Calculated properties

[r²SCAN] Tl₂Ba₂AgO₆ (space group I4/mmm): unit-cell volume = 381.3 Å³, number of atoms in the cell = 22
[r²SCAN] LaSiGeNbO₈ (space group I4̄m2): unit cell volume (24 atoms) = 293.8 Å³
[PBEsol] Ga₄Al₃P₂As₅ (space group R3m): conventional cell volume (hexagonal axes, 42 atoms) = 926.6 Å³
[r²SCAN] calcium carbide (CaC₂) (space group I4/mmm): cell volume V = 95.58 Å³, number of formula units Z = 2
[r²SCAN] Pb₂Pd₃O₉ (space group I23): unit cell volume (56 atoms) = 762.2 Å³
[PBEsol] IrCu (space group P4/mmm): volume of the conventional unit cell (Z = 1) = 25.85 Å³, volume per atom = 12.93 Å³
[PET-OMat-S (machine-learned potential)] Rh3Te4 (space group C2/m): volume of the unit cell (Z = 2) = 314.5 Å³
[LAK] Na2Ca3AuSb3 (space group Amm2): volume of the unit cell = 503.1 Å³, number of formula units Z = 2
[r²SCAN] Ag₂ZnSiO₄ (space group Pc): volume of the conventional unit cell (16 atoms) = 207.5 Å³, volume per atom = 12.97 Å³
[SevenNet-l3i5 (machine-learned potential)] Zr₃TiO₈ (space group I4̄2m): volume of the conventional unit cell (24 atoms) = 275.5 Å³
[PET-OMat-S (machine-learned potential)] InAlPAs (space group R3m): volume of the unit cell (hexagonal axes) = 298.9 Å³, number of atoms in the cell = 12
[rev-vdW-DF2] MgSe (space group P4/nmm): unit cell volume = 94.12 Å³, number of formula units Z = 2